First-principles data

According to r2SCAN+rVV10, cubic cadmium telluride (100) on top of orthorhombic Si$_{2}$CN$_{4}$(100) has a work of separation of 0.45 J/m², a shortest distance across of 2.19 Å and an interface dipole of -0.92 eV.
According to r2SCAN with spin–orbit coupling, Cs6PbS4 (P63mc) has a valence spin splitting of 0.00 meV and a conduction spin splitting of 4 meV.
According to r2SCAN+U, MnZn$_{2}$SbO$_{6}$ (P1) has a highest phonon frequency of 727 cm-1, a highest longitudinal phonon frequency at gamma of 723 cm-1, a mean phonon frequency of 355 cm-1, a Debye temperature of the mean phonon frequency of 681 K, a widest phonon gap of 11 cm-1 and a zero point energy of 66.0 meV/atom.
According to r2SCAN meta-GGA, Cu2FeSn3S8 (R-3m) has a calculated band gap with spin-orbit coupling of 0.00 eV.
At the r2SCAN+rVV10, against HSE06's band edges level, gold substituting for zinc ($\mathrm{Au_{Zn}}$) in ZnTe (P6$_{4}$22) shows a defect's acceptor level, above the valence-band top of 0.09 eV and a defect's deepest level, from the nearer band edge of 0.09 eV.
At the r2SCAN meta-GGA level, Al$_{3}$Ni$_{2}$Y$_{2}$ (C2/m) shows a mean Bader charge (Y) of 1.54 e, a mean Bader charge (Ni) of -2.60 e and a mean Bader charge (Al) of 0.71 e.
According to r2SCAN meta-GGA, FeCoPt (P63/mmc) has a permittivity at 633 nm (ε1) of 0.68 and a permittivity at 633 nm (ε2) of 37.
According to DFT-LDA, Hg$_{3}$K$_{6}$O (C2/m) (remark: without LO-TO splitting) has a highest zone-center phonon frequency of 304 cm⁻¹.
At the r2SCAN+rVV10 level, Rb₅LiO₂Se (P4/mmm) shows a mean Bader charge (Rb) of 0.77 e, a mean Bader charge (Li) of 0.85 e, a mean Bader charge (O) of -1.59 e and a mean Bader charge (Se) of -1.50 e.
According to r2SCAN meta-GGA, a Ni$_{2}$SrSi$_{2}$(110) slab (Cmcm) (top layer 2 Si, then SrNi$_{2}$) has a tensile surface stress averaged over directions of 1.3 N/m.
According to r2SCAN with spin–orbit coupling, Sb$_{2}$Se$_{2}$S (R$\bar{3}$m) (remark: The undoped crystal's own electrons and holes change the coefficient by 10 μV/K or more up to 10¹⁸ per cm³ at 300 K, up to 10¹⁹ at 600 K and up to 10²⁰ at 900 K, and the second set's often at heavier doping and lower temperature too. Those values hang on the gap, and on giving electrons and holes the same relaxation time. r2SCAN usually makes a gap too narrow. HSE06 gives these bands a gap of 0.18 eV) has a undoped conductivity over relaxation time (300 K) of 0.14 ×10¹⁸ per Ω m s and a undoped conductivity over relaxation time (600 K) of 0.64 ×10¹⁸ per Ω m s.
According to r2SCAN meta-GGA, ordered Sc$_{0.75}$In$_{0.25}$N (I4/mmm) has a volume of 11.8 Å³ per atom.
At the r2SCAN meta-GGA level, CsAs4F13 (I-4) shows a highest polar longitudinal frequency of 688 cm-1.
According to r2SCAN meta-GGA, FeCo3 (Imma) has a reflectance (450 nm) of 52 %, a reflectance (550 nm) of 52 %, a reflectance (633 nm) of 50 % and a reflectance (650 nm) of 51 %.
According to r2SCAN meta-GGA, Mn4CoRu3 (P4/mmm) has a magnetisation of 1.52 T and a spin polarisation at Fermi level of 69 %.
At the r2SCAN meta-GGA level, Sr2TmReO6 (Fm-3m) shows a states at the Fermi level of 0.33 per eV per atom.
At the r2SCAN meta-GGA level, InBi$_{2}$YO$_{6}$ (P2$_{1}$/c) shows a mean phonon frequency (Y) of 186 cm-1, a mean phonon frequency (Bi) of 105 cm-1, a mean phonon frequency (In) of 168 cm-1 and a mean phonon frequency (O) of 355 cm-1.
At the r2SCAN with HSE06 band edges level, N on S's site in Mg2GeS4 (Pnma) (site 4c at 0.41 0.25 0.28) shows a zero phonon line (electron capture at charge 0) of 2.63 eV, a relaxation energy (electron capture at charge 0) of 0.93 eV, a mean phonon energy (electron capture at charge 0) of 33 meV, a lower bound on the Huang Rhys factor (electron capture at charge 0) of 28.0, a classical barrier to nonradiative capture (electron capture at charge 0) of 0.78 eV and an emission peak if radiative (electron capture at charge 0) of 1.70 eV.
According to HSEsol, Ge2TeSe (Pm) has a volume of 25.4 Å³ per atom.
At the r2SCAN with HSE06 band edges level, a lanthanum-on-gallium antisite defect ($\mathrm{La_{Ga}}$) in rhombohedral perovskite GaLaO$_{3}$ (growth conditions giving the lowest defect formation energy) shows a formation energy with Fermi level at valence band top (charge +2) of 3.04 eV, a formation energy with Fermi level at valence band top (charge +1) of 3.14 eV, a formation energy with Fermi level at valence band top (charge 0) of 4.17 eV, a formation energy with Fermi level at valence band top (charge -1) of 9.46 eV and a formation energy with Fermi level at valence band top (charge -2) of 15.15 eV.
According to optPBE-vdW, a nanosheet of SnW$_{2}$TaS$_{8}$ has a work function of 5.97 eV.
According to HSE06 with spin–orbit coupling, mobile electrons in Ag$_{2}$BaGeSe$_{2}$S$_{2}$ (C2) has a Seebeck coefficient at 300 K (doping 1e+18 per cm³) of -378 μV/K, a Seebeck coefficient at 300 K (doping 1e+19 per cm³) of -202 μV/K, a Seebeck coefficient at 300 K (doping 1e+20 per cm³) of -74 μV/K and a Seebeck coefficient at 300 K (doping 1e+21 per cm³) of -33 μV/K.
According to r2SCAN meta-GGA, Cu$_{2}$BS$_{3}$ (Cc) has a highest phonon frequency of 673 cm-1, a mean phonon frequency of 293 cm-1, a Debye temperature of the mean phonon frequency of 562 K, a widest phonon gap of 92 cm-1, a zero point energy of 54.5 meV/atom and an isochoric specific heat at 298 K of 0.528 J/(g K).
According to r2SCAN+rVV10, Cs$_{4}$GeTe$_{6}$ (P2$_{1}$/c) has a formation energy of -0.88 eV per atom.
At the r2SCAN meta-GGA level, Al$_{3}$Fe$_{4}$Mo (P4/mmm) shows a shear modulus of 77.5 GPa, a Young's modulus of 196 GPa, a Poisson ratio of 0.26, a density of 6.48 g/cm³, a hydrostatic bulk modulus of 135 GPa and a universal anisotropy index of 1.7.
At the DFT (PBEsol) level, delta1-MoN (shear strain of +2.25% between the [1$\bar{1}$00] and [11$\bar{2}$0] directions) shows a lowest optical phonon at the zone centre (negative if imaginary) of 504.3 cm⁻¹.
According to r2SCAN+U, MoCrO$_{4}$Cl (C2/m) has an electron density of states mass of 8.4 m_e, an effective density of conduction states at 300 K of 6.1e+20 per cm³, a distance to the next conduction band of its spin of 0.03 eV, a hole mass of 10 m_e, a hole density of states mass of 8.6 m_e and an effective density of valence states at 300 K of 6.3e+20 per cm³.
At the r2SCAN+U+rVV10 level, RbInCrBr6 (P312) shows an energy above hull of 127 meV/atom and a density of 3.89 g/cm³.
At the r2SCAN meta-GGA level, GaPtSr$_{2}$N (P2$_{1}$/m) shows a states at the Fermi level per eV per atom of its element (Sr 4d) of 0.26, a states at the Fermi level per eV per atom of its element (Pt 5d) of 0.11, a states at the Fermi level per eV per atom of its element (Ga 4s) of 0.068, a states at the Fermi level per eV per atom of its element (Ga 4p) of 0.31 and a states at the Fermi level per eV per atom of its element (N 2p) of 0.19.
At the HSEsol level, HgZnSn2Bi4 (I-4) shows a calculated band gap of 0.00 eV.
At the r2SCAN meta-GGA level, AuNiGe$_{2}$ (P$\bar{3}$m1) shows an interband ε2 (3 eV) of 14 and an interband ε2 (5 eV) of 7.0.
According to MS1, TiMo2TaSi4 (Pmm2) (+1.5% uniaxial strain along [010]) has a volume of 14.9 Å³ per atom.